Simulation summary

compound & symmetry & method & result \\
\hline
Cs2CeGdS4 & #164 & r2SCAN+rVV10 & electron DOS effective mass 1.4 m_e; CB effective density of states at 300 K 4e+19 cm^-3; energy difference from the first conduction band to the next with the same spin 0.00 eV; hole DOS effective mass 15 m_e; effective density of states in the valence band at 300 K 1.4e+21 cm^-3; energy separation to the next valence band of the same spin 0.00 eV \\
BaSi2As2 & #105 & r2SCAN+rVV10 & electron DOS effective mass 1.1 m_e; CB effective density of states at 300 K 3e+19 cm^-3; energy of the next conduction band above the lowest one 0.30 eV; hole effective mass 0.28 m_e; hole DOS effective mass 0.26 m_e; effective density of states in the valence band at 300 K 3.4e+18 cm^-3 \\
Rb2CeCu2Se4 & C2/m & r2SCAN+rVV10 & electron DOS effective mass 23 m_e; CB effective density of states at 300 K 2.8e+21 cm^-3; energy of the next conduction band above the lowest one 0.00 eV; hole effective mass 1.3 m_e; hole DOS effective mass 4.5 m_e; effective density of states in the valence band at 300 K 2.4e+20 cm^-3 \\
CsBiHgBr6 & #149 & r2SCAN+rVV10 & electron DOS effective mass 0.91 m_e; CB effective density of states at 300 K 2.2e+19 cm^-3; energy of the next conduction band above the lowest one 1.15 eV; hole effective mass 21 m_e; hole DOS effective mass 19 m_e; effective density of states in the valence band at 300 K 2e+21 cm^-3 \\
TlMn(CO3)2 & #2 & r2SCAN+U & electron DOS effective mass 15 m_e; CB effective density of states at 300 K 1.4e+21 cm^-3; energy difference from the first conduction band to the next with the same spin 2.09 eV; hole effective mass 6.4 m_e; hole DOS effective mass 6.4 m_e; effective density of states in the valence band at 300 K 4.1e+20 cm^-3 \\
LiGd2MoO6 & C2/m & r2SCAN+U & electron DOS effective mass 11 m_e; CB effective density of states at 300 K 9.4e+20 cm^-3; energy difference from the first conduction band to the next with the same spin 0.11 eV; hole effective mass 6.0 m_e; hole DOS effective mass 12 m_e; effective density of states in the valence band at 300 K 1e+21 cm^-3 \\
ZnVO3 & #2 & r2SCAN+U & electron DOS effective mass 3.4 m_e; CB effective density of states at 300 K 1.6e+20 cm^-3; energy difference from the first conduction band to the next with the same spin 0.20 eV; energy of the opposite-spin conduction band minimum above the CBM 0.71 eV; hole effective mass 7.3 m_e; hole DOS effective mass 9.3 m_e \\
C10H16Cu3N10Zn & P-1 & r2SCAN+rVV10 & electron DOS effective mass 8.0 m_e; CB effective density of states at 300 K 5.6e+20 cm^-3; energy difference from the first conduction band to the next with the same spin 0.35 eV; energy of the opposite-spin conduction band minimum above the CBM 1.27 eV; hole effective mass 41 m_e; hole DOS effective mass 8.0 m_e \\